Computed values

## CrSCl (chromium thiochloride) (#59)
rev-vdW-DF2 results
unit-cell volume: 118.6 Å³
number of formula units Z: 2

## Ni3Ir2RuSi3 (#38)
SevenNet-l3i5 (machine-learned potential) results
unit-cell volume: 223.6 Å³
number of atoms in the cell: 18

## TiHfSi2O8 (#71)
RPBE results
unit-cell volume: 241.8 Å³
number of formula units Z: 2

## MgHg4S2Se3 (Imm2)
SevenNet-0 (machine-learned potential) results
unit-cell volume (20 atoms): 571.7 Å³
volume per atom: 28.58 Å³

## MgLiNaTe2 (#156)
PBEsol+D3(BJ) results
unit-cell volume (Z = 1): 129.1 Å³
volume per atom: 25.83 Å³

## PtKO6I (#149)
HSE results
unit-cell volume (Z = 1): 140.0 Å³

## Ga3In2P4As (#44)
MACE-MPA-0 (machine-learned potential) results
unit-cell volume: 474.1 Å³
number of formula units Z: 2

## RuDyAsO (#129)
r²SCAN results
unit-cell volume: 132.0 Å³
number of atoms in the cell: 8
volume per atom: 16.50 Å³

## NaLaAuSb (F-43m)
PET-OMat-S (machine-learned potential) results
unit-cell volume (16 atoms): 434.3 Å³

## rhombohedral germanium(II) telluride
r²SCAN results
unit-cell volume (hexagonal axes, Z = 3): 167.4 Å³

## GaMg2Li (#225)
GGA-PBE results
unit-cell volume: 297.8 Å³
number of atoms in the cell: 16

## Ir3Y2LaMg3 (#38)
PET-OMat-S (machine-learned potential) results
unit-cell volume: 384.2 Å³
number of atoms in the cell: 18

## BaMgTe2 (P2/m)
HSEsol results
unit-cell volume (Z = 2): 305.8 Å³

## ordered GaP0.6As0.4 (#119)
GGA-PBEsol results
unit-cell volume (20 atoms): 421.6 Å³

## InY3Bi4O12 (#1)
r²SCAN results
unit-cell volume: 302.2 Å³
number of formula units Z: 1

## YCo3B2 (P6/mmm)
optB86b-vdW results
unit-cell volume (6 atoms): 64.44 Å³